Simulation summary

| Compound | Space group | Theory | Result |
|---|---|---|---|
| Ir2Sn3 | P63/mmc | r2SCAN | energy above the hull (EAH) 21 meV per atom; cohesive energy 5.07 eV/atom; electronic density of states at the Fermi level N(EF) 0.32 per eV per atom; unrenormalised electronic heat capacity coefficient 3.75 mJ/(mol K²); volumetric mass density 11.92 g/cm³; ΔHf (incl. SOC) -0.242 eV/atom |
| Hf3Mn8Al | P3m1 | r2SCAN | energy above the hull (EAH) 35 meV per atom; cohesive energy 4.21 eV/atom; electronic density of states at the Fermi level N(EF) 0.62 per eV per atom; unrenormalised electronic heat capacity coefficient 17.5 mJ/(mol K²); volumetric mass density 9.10 g/cm³; ΔHf (incl. SOC) -0.170 eV/atom |
| Fe2CoGa | P4/mmm | r2SCAN | energy above the hull (EAH) 53 meV per atom; cohesive energy 4.36 eV/atom; electronic density of states at the Fermi level N(EF) 0.43 per eV per atom; unrenormalised electronic heat capacity coefficient 4.08 mJ/(mol K²); volumetric mass density 8.30 g/cm³ |
| La2YPt4Ga3 | P-4m2 | r2SCAN | energy above the hull (EAH) 77 meV per atom; cohesive energy 5.40 eV/atom; electronic density of states at the Fermi level N(EF) 0.58 per eV per atom; unrenormalised electronic heat capacity coefficient 13.6 mJ/(mol K²); volumetric mass density 10.76 g/cm³; ΔHf (incl. SOC) -1.061 eV/atom |
| Ni5Cu2Ga2 | C2/m | r2SCAN | energy above the hull (EAH) 81 meV per atom; cohesive energy 4.24 eV/atom; electronic density of states at the Fermi level N(EF) 0.64 per eV per atom; unrenormalised electronic heat capacity coefficient 13.59 mJ/(mol K²); volumetric mass density 9.12 g/cm³ |
| La2Ag6Zn3 | P-62m | r2SCAN | energy above the hull (EAH) 69 meV per atom; cohesive energy 2.88 eV/atom; electronic density of states at the Fermi level N(EF) 0.57 per eV per atom; unrenormalised electronic heat capacity coefficient 14.6 mJ/(mol K²); volumetric mass density 8.00 g/cm³ |
| K3AgAu2Cl9 | P-3m1 | r2SCAN+rVV10 | energy above the hull (EAH) 42 meV per atom; cohesive energy 2.92 eV/atom; electronic density of states at the Fermi level N(EF) 0.15 per eV per atom; unrenormalised electronic heat capacity coefficient 5.4 mJ/(mol K²); volumetric mass density 4.06 g/cm³; ΔHf (incl. SOC) -1.234 eV/atom |
| RbCdCo2Br8 | R-3 | r2SCAN+U+rVV10 | energy above the hull (EAH) 103 meV per atom; electronic density of states at the Fermi level N(EF) 0.88 per eV per atom; unrenormalised electronic heat capacity coefficient 24.7 mJ/(mol K²); volumetric mass density 4.44 g/cm³ |
| Pt2Ag5 | C2/m | r2SCAN | energy above the hull (EAH) 39 meV per atom; cohesive energy 3.68 eV/atom; electronic density of states at the Fermi level N(EF) 0.27 per eV per atom; unrenormalised electronic heat capacity coefficient 4.41 mJ/(mol K²); volumetric mass density 13.3 g/cm³; ΔHf (incl. SOC) 0.004 eV/atom |
| Y6BiP3Se2 | C2/m | r2SCAN | energy above the hull (EAH) 35 meV per atom; cohesive energy 5.36 eV/atom; electronic density of states at the Fermi level N(EF) 0.32 per eV per atom; unrenormalised electronic heat capacity coefficient 9.0 mJ/(mol K²); volumetric mass density 5.58 g/cm³; ΔHf (incl. SOC) -1.838 eV/atom |
| YRhAl | P-62m | r2SCAN | energy above the hull (EAH) 37 meV per atom; cohesive energy 5.30 eV/atom; electronic density of states at the Fermi level N(EF) 0.64 per eV per atom; unrenormalised electronic heat capacity coefficient 4.53 mJ/(mol K²); volumetric mass density 6.35 g/cm³ |
| HfZn2Ga | P4/mmm | r2SCAN | energy above the hull (EAH) 0.0 meV per atom; cohesive energy 3.42 eV/atom; electronic density of states at the Fermi level N(EF) 0.26 per eV per atom; unrenormalised electronic heat capacity coefficient 2.48 mJ/(mol K²); volumetric mass density 9.84 g/cm³; ΔHf (incl. SOC) -0.383 eV/atom |
| Co2Pt2O7 | Fd-3m | r2SCAN+U | energy above the hull (EAH) 97 meV per atom; electronic density of states at the Fermi level N(EF) 0.35 per eV per atom; unrenormalised electronic heat capacity coefficient 9.2 mJ/(mol K²); volumetric mass density 9.00 g/cm³; ΔHf (incl. SOC) -0.867 eV/atom |
| Cs3Cu2MnCl8 | P21/m | r2SCAN+U+rVV10 | energy above the hull (EAH) 42 meV per atom; electronic density of states at the Fermi level N(EF) 0.31 per eV per atom; unrenormalised electronic heat capacity coefficient 10.2 mJ/(mol K²); volumetric mass density 3.55 g/cm³ |
| Mg2Zr2Ir3 | R-3m | r2SCAN | energy above the hull (EAH) 51 meV per atom; cohesive energy 5.89 eV/atom; electronic density of states at the Fermi level N(EF) 0.49 per eV per atom; unrenormalised electronic heat capacity coefficient 8.05 mJ/(mol K²); volumetric mass density 10.38 g/cm³; ΔHf (incl. SOC) -0.705 eV/atom |
| Np5PS4 | I4/m | r2SCAN | energy above the hull (EAH) 2 meV per atom; cohesive energy 5.68 eV/atom; electronic density of states at the Fermi level N(EF) 0.60 per eV per atom; unrenormalised electronic heat capacity coefficient 14.1 mJ/(mol K²); volumetric mass density 9.73 g/cm³; ΔHf (incl. SOC) -1.897 eV/atom |